DFT results

Rb3YCl6 (space group R-3) by HSE06 → computed band gap 6.45 eV
antiperovskite Ba$_3$SnO (space group Pm$\bar{3}$m, No. 221), n-type conduction by r2SCAN with spin–orbit coupling (remark: The undoped crystal's own electrons and holes change the coefficient by 10 μV/K or more up to 10¹⁹ per cm³ at 300 K, up to 10²⁰ at 600 K and up to 10²⁰ at 900 K, and the second set's often at heavier doping and lower temperature too. Those values, of which some even have their sign reversed, hang on the overlap, and on giving electrons and holes the same relaxation time. r2SCAN can close a real gap. HSE06 gives these bands a gap of 0.04 eV) → max. power factor/τ (T = 300 K) 6.0 ×10¹⁰ W/(m K² s), max. power factor/τ (T = 600 K) 23 ×10¹⁰ W/(m K² s), max. power factor/τ (T = 900 K) 45 ×10¹⁰ W/(m K² s)
PbPaBr$_6$ (space group R$\bar{3}$, No. 148) by r2SCAN+rVV10 shifted to the HSE06 gap → direct absorption onset at α = 1 μm⁻¹ 4.62 eV, computed E$_{onset}$ − E$_g$ 1.55 eV, direct absorption onset at α = 10 μm⁻¹ 5.22 eV, coefficient of direct absorption for 589 nm light 0.00 per μm, photovoltaic efficiency limit of a 0.5 μm film from direct optical transitions 0.6 %
Ba$_3$LaTiV$_3$O$_{12}$ (space group R$\bar{3}$m, No. 166), double counting: following, bands: r2scan, kelvin: 600 by r2SCAN+DMFT at 600 K, paramagnetic → gap in the paramagnetic DMFT spectral function 0.0 eV, largest long-lived local moment along one axis in paramagnetic DMFT 0.87 μ_B, maximum instantaneous local moment along a single axis (DMFT) 1.69 μ_B
Ta3RuN4 (space group P-6m2) by rev-vdW-DF2 → volume per atom 10.8 Å^3/atom
AgAlSeS (space group Cc, No. 9), interstitial hydrogen atom, defect formation energy minimized over growth conditions by r2SCAN with HSE06 band edges → defect formation energy with E$_F$ halfway between the VBM and CBM 1.69 eV
RhPt$_5$ (space group P4/mmm, No. 123) by r2SCAN+rVV10 → DOS within ~0.2 eV of E$_F$ 1.748 states/eV per atom
In$_2$GeSe (space group I$\bar{4}$2d, No. 122), interstitial hydrogen atom, defect formation energy minimized over growth conditions by r2SCAN+rVV10 with HSE06 band edges → defect formation energy at the valence band maximum (q = +1) 0.80 eV, defect formation energy at the valence band maximum (q = 0) 1.28 eV
Ag$_2$InGaTe$_4$ (space group I$\bar{4}$, No. 82), mobile holes (h⁺) by r2SCAN with spin–orbit coupling (remark: The undoped crystal's own electrons and holes change the coefficient by 10 μV/K or more up to 10¹⁸ per cm³ at 600 K and up to 10¹⁹ at 900 K, and the second set's often at heavier doping and lower temperature too. Those values hang on the gap, and on giving electrons and holes the same relaxation time. r2SCAN usually makes a gap too narrow. HSE06 gives these bands a gap of 0.93 eV) → thermopower at 900 K for a doping level of 1e+18 cm⁻³ 76 μV K⁻¹, thermopower at 900 K for a doping level of 1e+19 cm⁻³ 402 μV K⁻¹, thermopower at 900 K for a doping level of 1e+20 cm⁻³ 232 μV K⁻¹, thermopower at 900 K for a doping level of 1e+21 cm⁻³ 92 μV K⁻¹
β-Si3N4 (space group P63/m), Hf on Si's site next to Mg on Si's site by HSE06 (remark: the host may rearrange around Hf_Si–Mg_Si(+1)) → association energy (Fermi level at the valence band maximum, positive if bound) 0.68 eV
Sr$_2$ScCrO$_6$ (space group C2/m, No. 12) by r2SCAN+U → VBM offset between the two spin channels 0.28 eV, CBM offset between the two spin channels 1.02 eV
WMnFe$_4$ (space group F$\bar{4}$3m, No. 216) by r2SCAN → net magnetic moment μ 2.02 μB per atom
Sc$_2$Hf$_5$Zr$_4$ (space group C2/m, No. 12) by r2SCAN → ρ × λ (worst axis) 13.7 ×10⁻¹⁶ Ω m²
SrNiSn$_2$ (space group Cmcm, No. 63) by r2SCAN (remark: metallic, and in good metals electrons carry most of the heat) → ratio of bulk modulus to shear modulus 1.98, longitudinal wave velocity 4.04 km/s, sound velocity v$_T$ (shear mode) 2.22 km/s, average speed of sound 2.47 km/s, Debye characteristic temperature 254 K, κ$_{ph}$,min 0.56 W/(m·K)
K$_2$Y$_2$NpSe$_6$ (space group C2/m, No. 12) by r2SCAN+rVV10 → average K Bader charge 0.82 e, average Y Bader charge 1.97 e, average Np Bader charge 1.92 e, average Se Bader charge -1.25 e
Fr$_2$Cs$_3$RbH$_6$ (space group Cm, No. 8) by r2SCAN → softest optical mode frequency at q = 0 (negative if unstable) 27.28 cm-1, average electronic part of the relative permittivity 2.945, mean long-wavelength refractive index 1.716
La3CI6 (space group P-1), temperature: 300 by Boltzmann equation in PET-MAD, on a structure that the potential relaxed and DFT didn't → off-diagonal fraction κ$_{OD}$/κ$_L$ at room temperature (phonon Boltzmann transport, MLFF) 19.33 %, fraction of the scattering of heat-carrying phonons arising from four-phonon (4ph) processes at room temperature in a Boltzmann transport calculation with a machine learning interatomic potential (MLIP) 14.0 %, Λ at κ$_{cum}$/κ$_L$ = 0.5 (MLP-based phonon BTE, 300 K) 18.0 nm, κ$_L$ along a at room temperature (MLIP, BTE) 0.34 W/(m·K), lattice thermal conductivity along the b axis at room temperature from the Boltzmann transport equation with a machine-learning potential 0.36 W/(m·K), MLIP-based BTE lattice thermal conductivity along c at room temperature 0.33 W/(m·K)
Sc$_4$PdCu$_2$Ag (space group R$\bar{3}$m, No. 166) by r2SCAN → ⟨V$_{Bader}$⟩(Sc) 11.5 Å^3, ⟨V$_{Bader}$⟩(Pd) 27.3 Å^3, ⟨V$_{Bader}$⟩(Cu) 22.0 Å^3, ⟨V$_{Bader}$⟩(Ag) 26.2 Å^3
Sc2TeS (space group P63/mmc), neutral S vacancy, 32-atom cell, from the pure elements by PBEsol → formation enthalpy 4.99 eV
Cd on InGaP2(001) by r2SCAN with HSE06 band edges (remark: this method failed a lab check: a barrier's change between two contacts on one III–V crystal; this method failed a lab check: a barrier's change between two nitrides or other such compounds on Si or Ge) → electron injection barrier 1.27 eV, hole injection barrier 0.46 eV
K$_2$Co$_3$V$_2$O$_8$(OH)$_2$ (space group C2/m, No. 12) by r2SCAN+U → principal EFG component V$_{zz}$ at the K site 2.13 ×10²¹ V/m², asymmetry parameter η of the K EFG tensor 0.95, abs(C$_Q$) for K 3.11 MHz, maximum potassium nuclear quadrupole resonance (NQR) frequency 1.77 MHz, principal EFG component V$_{zz}$ at the V site -0.37 ×10²¹ V/m², asymmetry parameter η of the V EFG tensor 0.11
Hf$_3$FeAl$_{12}$ (space group P4/mmm, No. 123) by r2SCAN → bulk modulus B 112 GPa
KMg$_4$Mn$_6$O$_{15}$ (space group Im$\bar{3}$m, No. 229) by r2SCAN → energy span of the magnon dispersion 169 meV, spin-wave stiffness 225 meV Å², micromagnetic exchange constant 6.7 pJ/m
SrPdPt3B (space group P6/mmm) by r2SCAN → E$_{form}$ -0.71 eV per atom